DFT results

With HSE06, we obtain for the (100) surface of InGaAs2 (P-4m2) (6.2 Å film) a specific surface energy of 0.6 J/m^2.
With r²SCAN+rVV10, we obtain for SrRhBi2 (170) (Cmcm, no. 63) a specific surface energy of 0.7 J/m^2.